{"formula": "ScNb6Cl18", "sg": "R-3", "xc": "r2SCAN+rVV10 shifted to the HSE06 gap", "static refractive index n(0)": 2.50, "ε∞": 6.23, "index of refraction at 589 nm": 2.64, "long-wavelength birefringence": 0.001}
{"formula": "monoclinic C11H12N2O2", "sg": "P2_1", "xc": "r2SCAN+rVV10 shifted to the HSE06 gap", "static refractive index n(0)": 1.74, "ε∞": 3.02, "index of refraction at 589 nm": 1.78, "long-wavelength birefringence": 0.295, "birefringence Δn at 589 nm": 0.341, "Abbe number": 25}
{"formula": "triclinic C15H12ClFN2O5", "sg": "P-1", "xc": "r2SCAN+rVV10 shifted to the HSE06 gap", "static refractive index n(0)": 1.80, "ε∞": 3.25, "index of refraction at 589 nm": 1.87, "long-wavelength birefringence": 0.396, "birefringence Δn at 589 nm": 0.489, "Abbe number": 12}
{"formula": "orthorhombic Se2SrTe", "sg": "Pmn2_1", "xc": "r2SCAN+rVV10 shifted to the HSE06 gap", "static refractive index n(0)": 3.07, "ε∞": 9.42, "index of refraction at 589 nm": 4.27, "long-wavelength birefringence": 1.143, "birefringence Δn at 589 nm": 2.706, "E_onset (direct absorption, α = 1/μm) [eV]": 1.77}
{"formula": "tetragonal KMgNaTe2", "sg": "I-4m2", "xc": "r2SCAN+rVV10 shifted to the HSE06 gap", "static refractive index n(0)": 2.22, "ε∞": 4.91, "index of refraction at 589 nm": 2.39, "long-wavelength birefringence": 0.045, "birefringence Δn at 589 nm": 0.079, "E_onset (direct absorption, α = 1/μm) [eV]": 2.76}
{"formula": "Y3(BO3)S3", "sg": "P-1", "xc": "r2SCAN shifted to the HSE06 gap", "static refractive index n(0)": 2.29, "ε∞": 5.24, "index of refraction at 589 nm": 2.39, "long-wavelength birefringence": 0.055, "birefringence Δn at 589 nm": 0.071, "E_onset (direct absorption, α = 1/μm) [eV]": 3.02}
{"formula": "triclinic C22H16N2O14", "sg": "P-1", "xc": "r2SCAN+rVV10 shifted to the HSE06 gap", "static refractive index n(0)": 1.81, "ε∞": 3.29, "index of refraction at 589 nm": 1.88, "long-wavelength birefringence": 0.427, "birefringence Δn at 589 nm": 0.501, "Abbe number": 15}
{"formula": "trigonal FrO8P3", "sg": "P-3", "xc": "r2SCAN shifted to the HSE06 gap", "static refractive index n(0)": 1.62, "ε∞": 2.63, "index of refraction at 589 nm": 1.63, "long-wavelength birefringence": 0.018, "birefringence Δn at 589 nm": 0.019, "Abbe number": 81}
{"formula": "Nb3TeI3Cl4", "sg": "P3m1", "xc": "r2SCAN+rVV10 shifted to the HSE06 gap", "static refractive index n(0)": 2.74, "ε∞": 7.52, "index of refraction at 589 nm": 2.99, "long-wavelength birefringence": 0.453, "birefringence Δn at 589 nm": 0.224, "E_onset (direct absorption, α = 1/μm) [eV]": 1.59}
{"formula": "orthorhombic Cu2KNbSe4", "sg": "Ama2", "xc": "r2SCAN+rVV10 shifted to the HSE06 gap", "static refractive index n(0)": 2.56, "ε∞": 6.58, "index of refraction at 589 nm": 2.88, "long-wavelength birefringence": 0.099, "birefringence Δn at 589 nm": 0.117, "E_onset (direct absorption, α = 1/μm) [eV]": 2.45}
{"formula": "monoclinic KLaO6Ti2", "sg": "C2/c", "xc": "r2SCAN shifted to the HSE06 gap", "static refractive index n(0)": 1.85, "ε∞": 3.43, "index of refraction at 589 nm": 1.89, "long-wavelength birefringence": 0.067, "birefringence Δn at 589 nm": 0.072, "Abbe number": 34}
{"formula": "cubic At6NaRb2Sc", "sg": "Fm-3m", "xc": "r2SCAN shifted to the HSE06 gap with spin–orbit coupling", "static refractive index n(0)": 2.11, "ε∞": 4.45, "index of refraction at 589 nm": 2.33, "E_onset (direct absorption, α = 1/μm) [eV]": 2.50, "calculated onset–gap separation (E_onset − E_gap) [eV]": 0.06, "E_onset (direct absorption, α = 10/μm) [eV]": 2.70}